Calculated properties

PBEsol run on Se4TaY (P2/c) finished: bulk modulus = 67 GPa